{"formula": "V₂Se", "sg": "P4/nmm", "xc": "r2SCAN+rVV10", "layer thickness between outermost atomic planes [Å]": 6.67, "layer strain upon isolation from the bulk [%]": 0.0, "interlayer spacing in the crystal [Å]": 9.66, "shortest interlayer contact [Å]": 3.74}
{"formula": "AuNbSbTe₄", "sg": "R3m", "xc": "r2SCAN+rVV10", "remark": "the magnetic order is undecided", "maximum local moment m_max [μ_B]": 0.55, "net magnetization [T]": 0.00, "spin polarization ratio at the Fermi energy (absolute value) [%]": 0.00, "E(lowest non-FM order) − E(FM) [meV per magnetic atom]": -1}
{"formula": "TiVGeC", "sg": "P-3m1", "xc": "r2SCAN", "product of resistivity and electron mean free path along the least favourable axis [×10⁻¹⁶ Ω m²]": 30.3}
{"formula": "Rb₄Mg₃H₁₀", "sg": "Cmce", "case": "zinc dopant on a magnesium site, site 4a: 0 0 0", "xc": "HSE06", "charge-state transition level (+2/0) referenced to the VBM [eV]": 1.78, "charge-state transition level (+2/0) under the CBM [eV]": 2.69}